compound & symmetry & case & functional & absolute Seebeck coefficient S(T = 900 K) at doping level N = 1e+18 cm⁻³ [uV/K] & absolute Seebeck coefficient S(T = 900 K) at doping level N = 1e+19 cm⁻³ [uV/K] & absolute Seebeck coefficient S(T = 900 K) at doping level N = 1e+20 cm⁻³ [uV/K] & absolute Seebeck coefficient S(T = 900 K) at doping level N = 1e+21 cm⁻³ [uV/K] \\
\hline
Ba2Y2O5 & P4/mmm & electrons & r2SCAN + SOC & -597 & -399 & -209 & -71 \\
BaCuSi2P3 & P21/m & hole-type charge carriers & HSE06 + SOC & 615 & 426 & 235 & 76 \\